Calculated properties

crystal, symmetry, system, theory, result
chalcopyrite cadmium silicon arsenide, #122, "Si on the As site, in the growth environment that most promotes this defect", r2SCAN with HSE06 band edges, formation energy E_f of the defect with charge 0 for a Fermi level at the top of the valence band 1.19 eV; formation energy E_f of the defect with charge -1 for a Fermi level at the top of the valence band 1.56 eV
iron molybdenum selenide (FeMo2Se4), #2, -, DFT-r2SCAN, shear modulus 32.2 GPa; elastic modulus 79.8 GPa; Poisson's ratio σ 0.24; theoretical density 6.41 g cm⁻³; bulk modulus 50.4 GPa; elastic anisotropy (universal index) 1.8
PaS3O12, #176, -, DFT-HSE06, calculated energy gap for one spin direction 4.05 eV
Pt2Cu3Al2 intermetallic, #160, "(11-20) surface plane, d_slab = 4.1 Å", DFT (LDA), work function 4.7 eV